First-principles data

Task: estimate the r2SCAN+U+rVV10 result for Cs2VI2Br4 (space group I4/mmm).
Answer: other spins edge below the valence band top 0.00 eV and other spins edge above the conduction band bottom 1.01 eV

Task: estimate the r2SCAN result for K3TmV2O8 (space group P-3m1).
Answer: distance to the next valence band 0.00 eV

Q: What does r2SCAN give for CaIrF5 (space group C2/c)?
A: The energy above hull is 57 meV/atom, the cohesive energy is 4.61 eV/atom, the density is 5.15 g/cm³ and the formation energy with spin-orbit coupling is -2.681 eV/atom.

Q: What does r2SCAN + spin-orbit coupling give for holes in SnSi2O6 (space group C2/c)?
A: The highest power factor over relaxation time (300 K) is 14 ×10¹⁰ W/(m K² s), the highest power factor over relaxation time (600 K) is 22 ×10¹⁰ W/(m K² s) and the highest power factor over relaxation time (900 K) is 24 ×10¹⁰ W/(m K² s).